DFT results

crystal  space group  functional  remark  result
CrBa2O4  P21/m  r2SCAN+U  -  net moment 0.00 μB/formula unit
Th2FeAcO6  R-3m  r2SCAN+U  -  net magnetic moment 0.00 μB/formula unit
CuMnSeI  P3m1  r2SCAN+rVV10  -  net moment 0.00 μB/formula unit
Na2MoCl6  P-31m  HSE06  another spin order may be lower  total magnetic moment 2.00 μB/formula unit